Calculated properties

- MgCd2ZnSe4 (I-4), Mg on Zn's site, in the growth that favours it most: r2SCAN+rVV10 with HSE06 band edges E_form (EF at midgap) 0.00 eV
- ordered Mg0.25Cd0.75Te (I-42m), F substituting for Te, growth conditions giving the lowest defect formation energy: r2SCAN+rVV10 with HSE06 band edges E_form (EF at midgap) 2.16 eV
- BaPdS2 (Cmcm), N on S's site, in the growth that favours it most: r2SCAN+rVV10 with HSE06 band edges (remark: further charges may be stable) E_form (EF at midgap) 3.20 eV
- Cu2CdGeTe2Se2 (Fmm2), Sb substituting for Ge, growth conditions giving the lowest defect formation energy: r2SCAN+rVV10 with HSE06 band edges E_form (EF at midgap) 0.99 eV
- CaPt3O6 (calcium platinum oxide) (Cmmm), Cl substituting for O, 8p position, fractional coordinates 0.21, 0.37, 0, optimal growth conditions for forming the defect: r2SCAN with HSE06 band edges (remark: further charges may be stable) E_form (EF at midgap) 3.19 eV
- smirnite (Bi2O2(TeO3)), Pm substituting for Bi, Wyckoff 8d, x = 0.11, y = 0.09, z = 0.47, optimal growth conditions for forming this defect: r2SCAN+rVV10 with HSE06 band edges E_form (EF at midgap) -0.04 eV
- SrYAuSe3 (strontium yttrium gold selenide) (Pnma), Y-site vacancy, growth conditions giving the lowest defect formation energy: r2SCAN+rVV10 with HSE06 band edges E_form (EF at midgap) -0.14 eV
- ordered Sc2Se0.5S2.5 (C2/m), Cl substituting for S, 4i, frac. coords. 0.34 0 0.67, growth conditions minimizing the defect's E_form: r2SCAN with HSE06 band edges (remark: Its formation energy is below zero at every Fermi level, so either the crystal takes up this defect in bulk, or a competing phase that would limit it isn't listed) E_form (EF at midgap) -1.37 eV
- Cu2HgSiTe2S2 (C2), Al substituting for Si, growth conditions giving the lowest defect formation energy: r2SCAN with HSE06 band edges E_form (EF at midgap) 0.53 eV
- ordered Hg0.5Cd0.5S (Pna21), Cd-on-Hg antisite defect, growth conditions giving the lowest defect formation energy: r2SCAN+rVV10 with HSE06 band edges E_form (EF at midgap) -0.10 eV
- Ge3O4 (P42/mbc), Ge-site vacancy, Wyckoff site 8h, x = 0.15, y = 0.17, z = 0, growth conditions giving the lowest defect formation energy: r2SCAN with HSE06 band edges (remark: further charges may be stable) E_form (EF at midgap) 0.77 eV
- thallium bismuth sulfide (R-3m), Cr substituting for Bi, growth conditions giving the lowest defect formation energy: r2SCAN+rVV10 with HSE06 band edges E_form (EF at midgap) 0.66 eV